Computed values

With SCAN, we obtain for Zr3As4 in No. 220 a density of states within about 0.4 eV of the Fermi level of 0.212 states/eV per atom.